First-principles data

Sc3Ru3Ge2As (P-62m)
functional: DFT-r2SCAN
reflectance (450 nm): 48 %
reflectance (550 nm): 46 %
reflectance (633 nm): 48 %
reflectance (650 nm): 47 %

Ca2AuZn7 (P-4m2)
functional: DFT-r2SCAN
reflectance (450 nm): 69 %
reflectance (550 nm): 82 %
reflectance (633 nm): 83 %
reflectance (650 nm): 82 %

Sc2PtGa (P21/m)
functional: DFT-r2SCAN
reflectance (450 nm): 42 %
reflectance (550 nm): 49 %
reflectance (633 nm): 57 %
reflectance (650 nm): 58 %

Ti2RhPd (P4/mmm)
functional: DFT-r2SCAN
reflectance (450 nm): 48 %
reflectance (550 nm): 50 %
reflectance (633 nm): 55 %
reflectance (650 nm): 56 %

Ni2IrZn3 (P-3m1)
functional: DFT-r2SCAN
reflectance (450 nm): 50 %
reflectance (550 nm): 59 %
reflectance (633 nm): 60 %
reflectance (650 nm): 61 %

ZrNbMn2 (P4/mmm)
functional: DFT-r2SCAN
reflectance (450 nm): 46 %
reflectance (550 nm): 50 %
reflectance (633 nm): 52 %
reflectance (650 nm): 51 %

Hf3RuN (Cmcm)
functional: DFT-r2SCAN
reflectance (450 nm): 46 %
reflectance (550 nm): 49 %
reflectance (633 nm): 50 %
reflectance (650 nm): 50 %

Pt9Cu2Au (P4/mmm)
functional: DFT-r2SCAN
reflectance (450 nm): 67 %
reflectance (550 nm): 74 %
reflectance (633 nm): 74 %
reflectance (650 nm): 74 %

GdRu2Si2 (I4/mmm)
functional: DFT-r2SCAN
reflectance (450 nm): 39 %
reflectance (550 nm): 49 %
reflectance (633 nm): 46 %
reflectance (650 nm): 46 %

Rh2FeAl (P4/mmm)
functional: DFT-r2SCAN
reflectance (450 nm): 54 %
reflectance (550 nm): 51 %
reflectance (633 nm): 50 %
reflectance (650 nm): 50 %

MoPtSi (Pnma)
functional: DFT-r2SCAN
reflectance (450 nm): 49 %
reflectance (550 nm): 55 %
reflectance (633 nm): 55 %
reflectance (650 nm): 55 %

Y2PdSb2 (P63mc)
functional: r2SCAN+rVV10
reflectance (450 nm): 42 %
reflectance (550 nm): 44 %
reflectance (633 nm): 49 %
reflectance (650 nm): 49 %